DFT results

Ti₃Mo₂Ni (P4/mmm, No. 123) by DFT-HSE06 -> volume 14.9 Å³/atom
LaMg₂Sb₂ (P3̄m1, No. 164) by r2SCAN+rVV10 -> plasma frequency 3.29 eV, rms Fermi velocity 5.58 ×10⁵ m/s, resistivity times mean free path 26.0 ×10⁻¹⁶ Ω m², lowest plasma frequency 1.04 eV, highest plasma frequency 3.96 eV, resistivity times mean free path along best axis 17.9 ×10⁻¹⁶ Ω m²
BaTe₂O₆ (Cmcm, No. 63) by derived from HSE06, and from the study of self-trapping (r2SCAN, with the carrier's self-interaction removed), with any spin-orbit correction -> theoretical band gap, with any spin-orbit shift, less the depth of the self-trapped electron's level 1.58 eV
HfNb3CN2 (Imm2), (010) surface, 11.1 Å film by N12 -> density of states within about 0.2 eV of the Fermi level 0.480 states/eV per atom